Simulation summary

r2SCAN+rVV10 gives MnMo<sub>2</sub>Se<sub>4</sub>S<sub>2</sub> (Cc, #9) an elastic stiffness C46 of -3.9 GPa.

r2SCAN with HSE06's shift gives amorphous As<sub>28</sub>S<sub>51</sub>Se<sub>21</sub> (remark: a learned potential made the glass; this method failed a lab check: Tauc gap, between like materials) a calculated Tauc band gap of 1.959 eV.

r2SCAN + SOC predicts that LiBiSnCl<sub>6</sub> (P-31c, #163) has a r²SCAN bandgap including SOC of 1.87 eV.

HSE06 + SOC gives holes in PbSn<sub>3</sub>Te<sub>4</sub> (Cmmm, #65) a maximum PF/τ at 300 K with a Seebeck coefficient of at least 100 μV/K in magnitude of 2.6 ×10¹⁰ W/(m K² s).

r2SCAN gives Au<sub>2</sub>Bi on GaN(000-1) a specific interfacial energy of 1.07 J/m².

r2SCAN gives V<sub>4</sub>FeNi<sub>5</sub> (P4/mmm, #123) a V<sub>zz</sub> at the Fe nucleus of 3.97 ×10²¹ V/m² and an asymmetry parameter η of the Fe EFG tensor of 0.00.

r2SCAN predicts that Ti<sub>3</sub>Mn<sub>3</sub>Ge<sub>2</sub>Si (P-62m, #189) has a G of 83.5 GPa, a Young's modulus of 203 GPa, a Poisson's ratio of 0.22, a mass per unit volume of 5.99 g/cm^3, a bulk modulus under hydrostatic loading of 120 GPa and a universal anisotropy factor A<sub>U</sub> of 0.31.

r2SCAN predicts that YBS<sub>3</sub> (P2<sub>1</sub>/c, #14) has an rms atomic displacement of yttrium per Cartesian direction at 0 K of 0.042 Å, an rms atomic displacement of boron per Cartesian direction at 0 K of 0.060 Å and an rms atomic displacement of sulfur per Cartesian direction at 0 K of 0.052 Å.

r2SCAN predicts that HfMnGe (P-62m, #189) has an area of the smallest cell lattice-matched to silicon (001) to within 2% of 178 Å² and an in-plane strain for the best simple epitaxial match to the silicon (001) substrate of 2.1 %.

r2SCAN predicts that LaMn<sub>2</sub>Ge<sub>2</sub> (I4/mmm, #139) has a V<sub>zz</sub> at the La nucleus of 0.56 ×10²¹ V/m², an asymmetry parameter η of the La EFG tensor of 0.00, a size of the La NMR quadrupolar coupling C<sub>Q</sub> of 2.80 MHz, a highest NQR transition frequency for La of 0.600 MHz, a V<sub>zz</sub> at the Mn nucleus of -0.26 ×10²¹ V/m² and an asymmetry parameter η of the Mn EFG tensor of 0.45.

HSE06 gives the Li<sub>Zn</sub>–Sn<sub>Zn</sub> center in B4 zinc monoxide (remark: a level of Li_Zn(0) may be missing; Li_Zn probably holds its hole too weakly here) an E<sub>bind</sub> (E<sub>F</sub> at the VBM, > 0 is attractive) of 0.97 eV and an E<sub>bind</sub> (neutral defects, > 0 is attractive) of 3.29 eV.

r2SCAN+rVV10 predicts that CaGa<sub>2</sub>I<sub>6</sub> (R3, #146) has an elastic stiffness C15 of 2.6 GPa.